{"formula": "Th₂Rh₅Ge₂ (thorium rhodium germanide)", "sg": "P4/mmm, tetragonal", "xc": "r2SCAN", "E_hull [meV/atom]": 0.0, "crystal binding energy relative to isolated atoms [eV/atom]": 6.13, "DOS at the Fermi level [per eV per atom]": 0.32, "band value of the electronic specific heat coefficient [mJ/(mol K²)]": 6.84, "density [g/cc]": 11.62, "formation energy with SOC [eV/atom]": -0.929}
{"formula": "Zr-Zn-Ga compound Zr₂Zn₂Ga", "sg": "C2/m, monoclinic", "xc": "r2SCAN", "E_hull [meV/atom]": 77, "crystal binding energy relative to isolated atoms [eV/atom]": 3.87, "DOS at the Fermi level [per eV per atom]": 0.42, "band value of the electronic specific heat coefficient [mJ/(mol K²)]": 4.90, "density [g/cc]": 7.11}
{"formula": "Y3GeO2", "sg": "Immm", "xc": "r2SCAN", "E_hull [meV/atom]": 353, "crystal binding energy relative to isolated atoms [eV/atom]": 5.86, "DOS at the Fermi level [per eV per atom]": 0.37, "band value of the electronic specific heat coefficient [mJ/(mol K²)]": 5.16, "density [g/cc]": 5.81}
{"formula": "Sc-Zr-In compound ScZr₂In", "sg": "P4/mmm, tetragonal", "xc": "r2SCAN", "E_hull [meV/atom]": 40, "crystal binding energy relative to isolated atoms [eV/atom]": 4.74, "DOS at the Fermi level [per eV per atom]": 0.89, "band value of the electronic specific heat coefficient [mJ/(mol K²)]": 8.36, "density [g/cc]": 6.33}
{"formula": "TlYbSe2", "sg": "R-3m", "xc": "r2SCAN+rVV10", "E_hull [meV/atom]": 0.0, "crystal binding energy relative to isolated atoms [eV/atom]": 3.91, "DOS at the Fermi level [per eV per atom]": 0.66, "band value of the electronic specific heat coefficient [mJ/(mol K²)]": 6.20, "density [g/cc]": 8.05, "formation energy with SOC [eV/atom]": -1.395}
{"formula": "Ru-Ag-Ga compound Ru₄AgGa₅", "sg": "P4/mmm, tetragonal", "xc": "r2SCAN", "E_hull [meV/atom]": 74, "crystal binding energy relative to isolated atoms [eV/atom]": 4.48, "DOS at the Fermi level [per eV per atom]": 0.63, "band value of the electronic specific heat coefficient [mJ/(mol K²)]": 14.8, "density [g/cc]": 10.16}
{"formula": "Cu6Zn5", "sg": "Immm", "xc": "r2SCAN", "E_hull [meV/atom]": 85, "crystal binding energy relative to isolated atoms [eV/atom]": 2.81, "DOS at the Fermi level [per eV per atom]": 0.24, "band value of the electronic specific heat coefficient [mJ/(mol K²)]": 6.2, "density [g/cc]": 8.36}
{"formula": "Sr₂PdCuAs₄ (strontium palladium copper arsenide)", "sg": "Amm2, orthorhombic", "xc": "r2SCAN", "E_hull [meV/atom]": 23, "crystal binding energy relative to isolated atoms [eV/atom]": 3.67, "DOS at the Fermi level [per eV per atom]": 0.41, "band value of the electronic specific heat coefficient [mJ/(mol K²)]": 7.76, "density [g/cc]": 6.19}
{"formula": "Lu-Pd-Ga compound LuPdGa", "sg": "Pnma, orthorhombic", "xc": "r2SCAN", "E_hull [meV/atom]": 0.0, "crystal binding energy relative to isolated atoms [eV/atom]": 4.67, "DOS at the Fermi level [per eV per atom]": 0.50, "band value of the electronic specific heat coefficient [mJ/(mol K²)]": 3.51, "density [g/cc]": 10.44}
{"formula": "Ba-Pd-Ag compound Ba₅PdAg₂", "sg": "C2/c, monoclinic", "xc": "r2SCAN", "E_hull [meV/atom]": 30, "crystal binding energy relative to isolated atoms [eV/atom]": 2.78, "DOS at the Fermi level [per eV per atom]": 0.60, "band value of the electronic specific heat coefficient [mJ/(mol K²)]": 11.36, "density [g/cc]": 4.90}
{"formula": "Sr-Pd-Sn compound SrPd₄Sn₁₂", "sg": "Im-3, cubic", "xc": "r2SCAN", "E_hull [meV/atom]": 32, "crystal binding energy relative to isolated atoms [eV/atom]": 3.69, "DOS at the Fermi level [per eV per atom]": 0.43, "band value of the electronic specific heat coefficient [mJ/(mol K²)]": 17.3, "density [g/cc]": 7.55, "formation energy with SOC [eV/atom]": -0.319}
{"formula": "Ti₂ZnN (titanium zinc nitride)", "sg": "R-3m, rhombohedral", "xc": "r2SCAN", "E_hull [meV/atom]": 41, "crystal binding energy relative to isolated atoms [eV/atom]": 5.04, "DOS at the Fermi level [per eV per atom]": 0.61, "band value of the electronic specific heat coefficient [mJ/(mol K²)]": 5.76, "density [g/cc]": 5.63}